Computed values

Calculations on AuMg₂Sr in Cmcm with vdW-DF-C09 yield a cell volume V (16 atoms) of 403.8 Å³.

Calculations on W₆Nb₅Ta₃ in Amm2 with r2SCAN yield a conventional cell volume of 476.1 Å³ and a number of formula units Z of 2.

With HSEsol, we obtain for Au₂PtPdCa₄P₄ in Imm2 a cell volume V (Z = 2) of 478.0 Å³.

With LDA, we obtain for TiHfAlKO₆ in F-43m a unit cell volume of 483.4 Å³ and a number of atoms in the cell of 40.